Simulation summary

* monoclinic Hg₂Be₃Se₃Te₂ (space group Cm), +2% [010] uniaxial strain, lateral dimensions fixed: HSE mean distance to the closest neighbouring atom 2.380 angstrom, minimum first-shell coordination distance d_min of Be 2.212 angstrom, longest Be–neighbour distance in the first coordination sphere 2.496 angstrom
* monoclinic Sc₄SnO (space group C2/c): r²SCAN absorptive part of the interband relative permittivity at 0.5 eV 72, absorptive part of the interband relative permittivity at 0.75 eV 38, absorptive part of the interband relative permittivity at 1 eV 31, absorptive part of the interband relative permittivity at 1.25 eV 24, absorptive part of the interband relative permittivity at 1.5 eV 18, absorptive part of the interband relative permittivity at 2 eV 14
* tetragonal HfAu (space group P4/mmm): SCAN mean atomic volume 18.4 A^3/atom
* monoclinic MnCmTeO₆ (space group C2/c): r2SCAN+U splitting between the top valence band and the next same-spin band 0.01 eV
* LaMgSi (space group I4/mmm): r²SCAN (remark: metallic, and in good metals electrons carry most of the heat) Pugh's ratio B/G 1.38, speed of sound (longitudinal) 5.19 km s⁻¹, transverse speed of sound 3.15 km s⁻¹, average elastic wave velocity vm 3.48 km s⁻¹, Debye temp. 355 K, minimum lattice thermal conductivity 0.75 W/(m K)
* orthorhombic KCuS (space group Pnma), at 300 kelvin: r2SCAN+rVV10 a-axis lattice thermal conductivity of a single 100 nm grain 0.88 W/(m K), lattice contribution to the thermal conductivity along b within one grain of size 100 nm 2.3 W/(m K), grain-interior phonon thermal conductivity parallel to c at 100 nm grain size 0.90 W/(m K)
* L12 Pt3Ni (space group Pm-3m), +4.5% shear strain between [110] and [001]: r2SCAN+SOC mean density of states in a window of roughly ±0.2 eV centred on EF 1.102 states/eV per atom, largest atomic spin magnetic moment 0.996 μ_B, largest single-atom μ_orb (magnitude) 0.054 μ_B
* La3SbO3 (space group C2/m): r²SCAN energy above hull (E_hull) 0.0 meV per atom, E_coh 6.35 eV per atom, density 6.26 g/cc, E_form (SOC) -3.090 eV per atom
* BiGaZrO5 (space group C2/c): r2SCAN + spin-orbit coupling SOC-induced valence-band spin splitting 0.00 meV, valence-band spin-splitting constant 0.00 eV Å, spin splitting of the conduction band 0.00 meV, SOC-induced spin-splitting parameter α (conduction band) 0.00 eV Å
* orthorhombic Pt₆Cu₅As (space group Immm): r²SCAN shear modulus 60.2 GPa, Young's modulus 165 GPa, Poisson coefficient 0.37, density 15.7 g/cc, bulk modulus B 207 GPa, Ranganathan–Ostoja-Starzewski anisotropy index 0.82
* monoclinic Sr₆AuN (space group C2/m): DFT-LDA lowest Γ-point phonon frequency excluding acoustic modes (imaginary reported as negative) 50.42 cm^-1
* KCeF5 (space group Immm): r²SCAN shortest Ce–F bond length 2.10 angstrom, shortest K–F bond length 2.59 angstrom